TaPt8 in I4/mmm, +1.6% uniaxial strain along [100], other dimensions held by r2SCAN → density of states N(E) averaged over approximately E_F ± 0.2 eV 0.840 states/eV per atom, E_strain 4.443 meV atom⁻¹, tension-positive uniaxial stress 5.580 GPa
triclinic C38H40Cl6N6O2S2 in P-1, under 2 GPa pressure by HSE06+D3(BJ) (remark: doubtful: the cell isn't fully relaxed) → calculated minimum direct energy gap 1.123 eV